Simulation summary

When Sr3CaN2Br2 (Pm) is calculated with PET-OMAD-S (machine-learned potential), the mean linear thermal expansion coefficient at 300 K is 19.00 10⁻⁶/K, the mean Grüneisen parameter at 300 K is 1.662, the heat capacity at constant pressure at 300 K is 190.96 J/(mol K) and the entropy at 298.15 K is 273.44 J/(mol K).
When AuSn4 alloyed with Bi at 3 of 16 Sn positions is calculated with r²SCAN, the volume change on forming from the elements is -1.93 %, the heat of formation is -0.0475 eV/atom and the energy above competing phases is 0.055 eV/atom.
We ran r²SCAN on amorphous Fe0.79B0.12Si0.09 (remark: a learned potential made the glass) and found that its vibrational entropy at 300 K is 3.10 k_B per atom and its zero-point energy is 45.9 meV/atom.
When trigonal FeV2 (P-3m1, No. 164) (at 5 GPa) is calculated with PBEsol+DMFT, the electronic heat capacity coefficient γ is 4.539 mJ/(mol K²).
We ran r²SCAN on hexagonal PdLi (P-6m2, No. 187) and found that its isochoric heat capacity (50 K) is 11.0 J/(mol K), its isochoric heat capacity (100 K) is 24.6 J/(mol K), its isochoric heat capacity (200 K) is 38.8 J/(mol K), its isochoric heat capacity (298 K) is 44.0 J/(mol K), its isochoric heat capacity (600 K) is 48.2 J/(mol K) and its isochoric heat capacity (1000 K) is 49.4 J/(mol K).
We ran a learned potential, harmonic, at constant volume, without any electrons' part, on a structure that the potential relaxed and DFT didn't on BN (F-43m) and found that its harmonic heat capacity at 298 K by a learned potential is 15.2 J/(mol K). As measured, it has a heat capacity of 16.6 J/(mol K) (cubic (β)).
When tetragonal Sn2MnO6 (P4_2/mnm, No. 136) is calculated with r2SCAN+U, the isochoric heat capacity (50 K) is 15.3 J/(mol K), the isochoric heat capacity (100 K) is 55.8 J/(mol K), the isochoric heat capacity (200 K) is 123.3 J/(mol K), the isochoric heat capacity (298 K) is 162.9 J/(mol K), the isochoric heat capacity (600 K) is 205.2 J/(mol K) and the isochoric heat capacity (1000 K) is 216.9 J/(mol K).
When amorphous Hf60Sc30Al10 oxynitride with 31% N is calculated with r2SCAN+rVV10 (remark: a learned potential made the glass), the vibrational entropy at 300 K is 2.32 k_B per atom and the zero-point energy is 70.0 meV/atom.
We ran r²SCAN on monoclinic MoGdO4Cl (C2/m, No. 12) and found that its isochoric heat capacity (50 K) is 36.4 J/(mol K), its isochoric heat capacity (100 K) is 79.1 J/(mol K), its isochoric heat capacity (200 K) is 119.7 J/(mol K), its isochoric heat capacity (298 K) is 137.9 J/(mol K), its isochoric heat capacity (600 K) is 161.7 J/(mol K) and its isochoric heat capacity (1000 K) is 169.4 J/(mol K).
When trigonal Au2Ca3Sb (P-3m1, No. 164) is calculated with r²SCAN, the energy above hull is 57 meV/atom, the cohesive energy is 3.55 eV/atom, the states at Fermi level is 0.26 per eV per atom, the unenhanced Sommerfeld coefficient is 3.72 mJ/(mol K²), the density is 6.87 g/cm³ and the formation energy with spin-orbit coupling is -0.934 eV/atom.
When tetragonal CuPd6W (P4/mmm, No. 123) is calculated with r²SCAN, the energy above hull is 1 meV/atom, the cohesive energy is 4.66 eV/atom, the states at Fermi level is 0.42 per eV per atom, the unenhanced Sommerfeld coefficient is 7.92 mJ/(mol K²), the density is 12.68 g/cm³ and the formation energy with spin-orbit coupling is -0.101 eV/atom.
When tetragonal Ni4CoY2Si3 (P-4m2, No. 115) is calculated with PBEsol+DMFT, the electronic heat capacity coefficient γ is 43.45 mJ/(mol K²).
When tetragonal Zn3CuNi12 (P4/mmm, No. 123) is calculated with r²SCAN, the energy above hull is 31 meV/atom, the cohesive energy is 4.07 eV/atom, the states at Fermi level is 0.71 per eV per atom, the unenhanced Sommerfeld coefficient is 26.6 mJ/(mol K²) and the density is 9.15 g/cm³.
We ran PBEsol+DMFT on tetragonal Ti2LaBaO6 (P4/mmm, No. 123) (at 5 GPa) and found that its electronic heat capacity coefficient γ is 10.91 mJ/(mol K²).
When hexagonal AgTi6Sb2 (P-62m, No. 189) is calculated with r²SCAN, the energy above hull is 118 meV/atom, the cohesive energy is 4.28 eV/atom, the states at Fermi level is 0.76 per eV per atom, the unenhanced Sommerfeld coefficient is 16.20 mJ/(mol K²), the density is 6.41 g/cm³ and the formation energy with spin-orbit coupling is -0.276 eV/atom.
We ran r²SCAN on tetragonal AlAgCa4 (P4/mmm, No. 123) and found that its energy above hull is 52 meV/atom, its cohesive energy is 2.64 eV/atom, its states at Fermi level is 0.86 per eV per atom, its unenhanced Sommerfeld coefficient is 12.18 mJ/(mol K²) and its density is 2.63 g/cm³.
When trigonal Cr2SeS3 (P3m1, No. 156) is calculated with r2SCAN+rVV10, the vibrational entropy (50 K) is 9.0 J/(mol K), the vibrational entropy (100 K) is 34.8 J/(mol K), the vibrational entropy (200 K) is 95.4 J/(mol K), the vibrational entropy (298 K) is 144.0 J/(mol K), the vibrational entropy (600 K) is 240.6 J/(mol K) and the vibrational entropy (1000 K) is 315.6 J/(mol K).
When CoNi2Cu (P4/mmm) is calculated with PBEsol+DMFT, the electronic heat capacity coefficient γ is 82.20 mJ/(mol K²).
We ran r²SCAN on cubic Rh6Mg2C (Fm-3m, No. 225) and found that its energy above hull is 0.0 meV/atom, its cohesive energy is 5.14 eV/atom, its states at Fermi level is 0.61 per eV per atom, its unenhanced Sommerfeld coefficient is 12.96 mJ/(mol K²) and its density is 9.27 g/cm³.
When LaAu2Ga (P63/mmc) is calculated with r²SCAN, the energy above hull is 99 meV/atom, the cohesive energy is 4.11 eV/atom, the states at Fermi level is 0.61 per eV per atom, the unenhanced Sommerfeld coefficient is 5.80 mJ/(mol K²), the density is 11.17 g/cm³ and the formation energy with spin-orbit coupling is -0.725 eV/atom.
We ran r²SCAN on tetragonal lanthanum vanadate (LaVO4) (P4/nbm, No. 125) and found that its isochoric heat capacity (50 K) is 19.2 J/(mol K), its isochoric heat capacity (100 K) is 51.6 J/(mol K), its isochoric heat capacity (200 K) is 92.4 J/(mol K), its isochoric heat capacity (298 K) is 113.4 J/(mol K), its isochoric heat capacity (600 K) is 137.4 J/(mol K) and its isochoric heat capacity (1000 K) is 145.2 J/(mol K).
We ran r²SCAN on AuSn with Ni on 5 of 10 Au sites and found that its volume change on forming from the elements is -6.09 %, its heat of formation is -0.260 eV/atom and its energy above competing phases is -0.027 eV/atom.
When Ca2Co3Au (R-3m) is calculated with PBEsol+DMFT, the electronic heat capacity coefficient γ is 146.70 mJ/(mol K²).
When tetragonal PtCoSi (P4/nmm, No. 129) is calculated with PBEsol+DMFT, the electronic heat capacity coefficient γ is 7.728 mJ/(mol K²).